Computed values

formula	space group	system	functional	result	experiment
SiC	P3m1, #156	-	r2SCAN	elastic constant C33 549.5 GPa; elastic constant C44 134.6 GPa; Poisson's ratio (Hill average) 0.172; longitudinal speed of sound in a polycrystal 12.10 km/s; transverse speed of sound in a polycrystal 7.618 km/s; elastic Debye temperature 1134 K	SiC (3C, F-43m): Debye temperature 1200 K; SiC (phase not stated): longitudinal speed of sound 12099 m/s (ceramic), transverse speed of sound 7.5 km/s (ceramic, 298 K, hot-pressed); SiC (α, P63mc): Poisson's ratio 0.19 (ceramic)
CaPt2ZnGa	P4/nmm, #129	-	PBEsol	elastic constant C33 177.0 GPa; elastic constant C44 31.43 GPa; Poisson's ratio (Hill average) 0.381; longitudinal speed of sound in a polycrystal 3.909 km/s; transverse speed of sound in a polycrystal 1.716 km/s; elastic Debye temperature 219.7 K	-
Zr2ReRh	P4/mmm, #123	-	PBEsol	elastic constant C33 323.2 GPa; elastic constant C44 66.62 GPa; Poisson's ratio (Hill average) 0.322; longitudinal speed of sound in a polycrystal 5.160 km/s; transverse speed of sound in a polycrystal 2.645 km/s; elastic Debye temperature 341.3 K	-
LaAg2SnGe	I4mm, #107	-	PBEsol	elastic constant C33 131.1 GPa; elastic constant C44 49.81 GPa; Poisson's ratio (Hill average) 0.293; longitudinal speed of sound in a polycrystal 4.109 km/s; transverse speed of sound in a polycrystal 2.223 km/s; elastic Debye temperature 263.7 K	-
InGa2Al3Sb6	R3	-	PBEsol	elastic constant C33 105.8 GPa; elastic constant C44 21.91 GPa; Poisson's ratio (Hill average) 0.273; Vickers hardness (empirical estimate) 4.133 GPa; longitudinal speed of sound in a polycrystal 4.209 km/s; transverse speed of sound in a polycrystal 2.353 km/s	-
Sc4RuCu2Ga	R-3m, #166	-	PBEsol	elastic constant C33 198.3 GPa; elastic constant C44 46.54 GPa; Poisson's ratio (Hill average) 0.299; longitudinal speed of sound in a polycrystal 5.431 km/s; transverse speed of sound in a polycrystal 2.909 km/s; elastic Debye temperature 377.7 K	-
Al2S3	I41md	on the lattice of Al2Se3	PBEsol	elastic constant C33 42.03 GPa; elastic constant C44 17.89 GPa; Poisson's ratio (Hill average) 0.150; longitudinal speed of sound in a polycrystal 4.929 km/s; transverse speed of sound in a polycrystal 3.162 km/s; elastic Debye temperature 343.8 K	-
α-As2Te3	C2/m	-	PBE0	elastic constant C33 30.0 GPa; elastic constant C44 26.2 GPa; elastic constant C66 6.6 GPa	-
CsCl-type CsBr	Pm-3m	-	RPBE	elastic constant C33 21.8 GPa; elastic constant C44 1.4 GPa; elastic constant C66 1.4 GPa	C44 7.5 GPa (CsCl type, single crystal, 298 K)
Mg3BeS4	R-3m, #166	-	PBEsol	elastic constant C33 174.6 GPa; elastic constant C44 54.01 GPa; Poisson's ratio (Hill average) 0.288; longitudinal speed of sound in a polycrystal 7.210 km/s; transverse speed of sound in a polycrystal 3.935 km/s; elastic Debye temperature 518.3 K	-
NdB6	Pm-3m, #221	-	PBEsol	elastic constant C33 479 GPa; elastic constant C44 66.9 GPa; elastic constant C66 66.9 GPa	C44 59 GPa (single crystal, 200 K, ultrasonic)
CoP3	Im-3, #204	-	PBE+U	elastic constant C33 306 GPa; elastic constant C44 110 GPa; elastic constant C66 110 GPa	-
kagome metal CsTi3Bi5	-	-	PBE+D3	elastic constant C33 28.2 GPa; elastic constant C44 13.9 GPa; elastic constant C66 26.1 GPa	-
NdScO3	Pnma, #62	-	r2SCAN0	elastic constant C33 311 GPa; elastic constant C44 96.0 GPa; elastic constant C66 114 GPa	-
Rb2CdF2Br2	I4/mmm	-	PBEsol	elastic constant C33 32.09 GPa; elastic constant C44 4.52 GPa; Poisson's ratio (Hill average) 0.299; longitudinal speed of sound in a polycrystal 2.837 km/s; transverse speed of sound in a polycrystal 1.519 km/s; elastic Debye temperature 172.5 K	-
Mg2Cd3S5	I-4m2, #119	-	PBEsol	elastic constant C33 69.96 GPa; elastic constant C44 26.39 GPa; Poisson's ratio (Hill average) 0.365; longitudinal speed of sound in a polycrystal 4.674 km/s; transverse speed of sound in a polycrystal 2.155 km/s; elastic Debye temperature 251.3 K	-
A-La2O3	-	-	rVV10	elastic constant C33 132 GPa; elastic constant C44 60.2 GPa; elastic constant C66 40.0 GPa	-
SrMnWO6	P312, #149	-	PBEsol	elastic constant C33 116.5 GPa; elastic constant C44 40.01 GPa; largest spin moment on one atom 2.517 μB; Poisson's ratio (Hill average) 0.308; longitudinal speed of sound in a polycrystal 5.352 km/s; transverse speed of sound in a polycrystal 2.817 km/s	-
rock salt NaBr	-	-	AM05	elastic constant C33 37.2 GPa; elastic constant C44 9.3 GPa; elastic constant C66 9.3 GPa	C44 9.7 GPa (rock-salt, single crystal, 293 K)
TiCo3Zn2	P4/mmm	-	r2SCAN	elastic constant C33 279.4 GPa; elastic constant C44 112.6 GPa; Poisson's ratio (Hill average) 0.287; longitudinal speed of sound in a polycrystal 6.149 km/s; transverse speed of sound in a polycrystal 3.363 km/s; elastic Debye temperature 490.4 K	-
Ni4Zn3Al	I4/mmm, #139	-	PBEsol	elastic constant C33 207.9 GPa; elastic constant C44 120.5 GPa; Poisson's ratio (Hill average) 0.309; longitudinal speed of sound in a polycrystal 5.762 km/s; transverse speed of sound in a polycrystal 3.031 km/s; elastic Debye temperature 446.7 K	-
SrPt2Al9	P6/mmm, #191	-	PBEsol	elastic constant C33 117.8 GPa; elastic constant C44 44.73 GPa; Poisson's ratio (Hill average) 0.299; longitudinal speed of sound in a polycrystal 5.182 km/s; transverse speed of sound in a polycrystal 2.775 km/s; elastic Debye temperature 345.3 K	-
α-Sn	Fd-3m, #227	-	B3LYP	elastic constant C33 60.8 GPa; elastic constant C44 31.9 GPa; elastic constant C66 31.9 GPa	C44 36.2 GPa (gray tin, 300 K)
ZrAuGe2	P4/nmm, #129	-	PBEsol	elastic constant C33 182.4 GPa; elastic constant C44 64.36 GPa; Poisson's ratio (Hill average) 0.303; longitudinal speed of sound in a polycrystal 4.529 km/s; transverse speed of sound in a polycrystal 2.410 km/s; elastic Debye temperature 307.8 K	-